Simulation summary

Formula & Symmetry & Theory & Calculated change of the functional's gap to the half-Heusler form [eV] & Change of volume to the half-Heusler form [%] \\
\hline
NaCdP & P6_3/mmc & the relaxation of a second structure type (r²SCAN) & -0.23 & -4.2 \\